Calculations on amorphous In81Zn12Al7 oxide with r2SCAN+rVV10 (remark: a learned potential made the glass) yield a harmonic phonon specific heat at 100 K of 0.173 J/(g K), a harmonic phonon specific heat at 150 K of 0.250 J/(g K), a harmonic phonon specific heat at 200 K of 0.309 J/(g K), a harmonic phonon specific heat at 250 K of 0.352 J/(g K), a harmonic phonon specific heat at 300 K of 0.382 J/(g K) and a harmonic phonon specific heat at 400 K of 0.420 J/(g K).
Calculations on Hg on S's site in MgHg3S4 [P-43m] with DD-RSH-CAM yield an ε(+2/+1) − E_v of 1.68 eV, an E_c − ε(+2/+1) of 0.02 eV, an ε(+1/0) − E_v of 1.71 eV and an E_c − ε(+1/0) of 0.00 eV.
With HSE06, we obtain for electrons trapped by the film itself in amorphous Hf–Si–N–O (18.2 at.% Hf, 18.2 at.% Si, 18.2 at.% N and 45.5 at.% O) (avg. over sites) (remark: this method missed its lab check in oxides; a learned potential made the glass) a vertical CTL (-1 → 0) vs. VBM of 2.70 eV, a vertical trap depth below the conduction band edge for q = -1 → 0 of 1.68 eV, a vertical CTL (-2 → -1) vs. VBM of 2.88 eV and a vertical trap depth below the conduction band edge for q = -2 → -1 of 1.51 eV.
With r2SCAN, we obtain for ScAu4Al3 [R-3m] a Sc 3d partial density of states at the Fermi level per eV per Sc atom of 0.96, an Au 5d partial density of states at the Fermi level per eV per Au atom of 0.089 and an Al 3p partial density of states at the Fermi level per eV per Al atom of 0.35.
Calculations on electron carriers in RbAlAs2O7 [P-1] with r2SCAN + SOC yield a (PF/τ)_max (300 K) of 2.9 ×10¹⁰ W/(m K² s), a (PF/τ)_max (600 K) of 7.9 ×10¹⁰ W/(m K² s) and a (PF/τ)_max (900 K) of 14 ×10¹⁰ W/(m K² s).
With r2SCAN+rVV10, we obtain for amorphous HfOxNy (O:N = 50:50) (remark: a learned potential made the glass; this method failed its lab check; its conductivities tend to be low) an Allen-Feldman thermal conductivity at 600 K of 0.976 W/m·K.
With r2SCAN, we obtain for a (110) surface slab of Y2RuCo (≈7 Å thick, Co → Pt substitution at the outermost Co sites) a calculated E_g of 0.0 eV.
With r2SCAN, we obtain for TmNbO4 [C2/c] a nearest-neighbour Nb–O distance of 1.86 Å and a nearest-neighbour Tm–O distance of 2.27 Å.
With HSE06, we obtain for RbBe4As3 [P4/mmm] (on the lattice of CsBe4As3) a calculated E_g^dir of 1.508 eV and a m_h* (harmonic average over directions) of 0.277 mₑ.
Calculations on CoRh12Ir3 [P4/mmm] with HSE06 yield a calculated E_g of 0.0 eV.
Calculations on ZrNbRuC [P6_3mc] with PBEsol yield a lowest optical phonon frequency at Γ (imaginary shown as negative) of 49.96 cm^-1, a ρ_ab (phonon-limited, 300 K) of 55.05 micro-ohm cm, a c-axis electron-phonon resistivity at 300 K of 83.83 micro-ohm cm, an e-ph coupling constant of 0.916 and an electronic mean free path at T = 300 K of 2.679 nm.
With DD-RSH-CAM, we obtain for K at the Ba position (KBa) in BaAl4S7 [Pmn2_1] (remark: further charges may be stable) an ε(+3/-1) − E_v of 0.94 eV and an E_c − ε(+3/-1) of 3.98 eV.
With r2SCAN, we obtain for Pd12Au3Sn [P4/mmm] a plasma frequency of 4.66 eV, an rms Fermi velocity ⟨v_F²⟩^(1/2) of 3.65 ×10⁵ m/s, a ρλ of 10.4 ×10⁻¹⁶ Ω m², a smallest intraband plasma frequency of 4.33 eV, a maximum plasma frequency of 4.81 eV and a ρλ along the most favorable axis of 9.76 ×10⁻¹⁶ Ω m².
With r2SCAN, we obtain for ZnVO(AsO4) [Pnma] an energy above the hull (EAH) of 79 meV atom⁻¹, an energy of cohesion of 4.76 eV/atom and a crystallographic density D_x of 4.37 g/cc.
With r2SCAN+rVV10 shifted to the HSE06 gap, we obtain for C13H9N5O2 [P-1] a refractive index n (λ → ∞) of 1.92, an ε_inf of 3.68, a refractive index n (λ = 589 nm) of 2.02, a Δn (long-wavelength limit) of 0.672, an optical anisotropy Δn (589 nm) of 0.845 and an Abbe's number of 9.0.
With r2SCAN+rVV10, we obtain for KGd2CuSe4 [Cmcm] an electric field gradient V_zz at K of 0.66 ×10²¹ V/m², an EFG asymmetry parameter η at the K site of 0.04, an unsigned quadrupole coupling constant (QCC) of K of 0.957 MHz, a highest ν_NQR(K) of 0.479 MHz, an electric field gradient V_zz at Gd of 1.40 ×10²¹ V/m² and an EFG asymmetry parameter η at the Gd site of 0.19.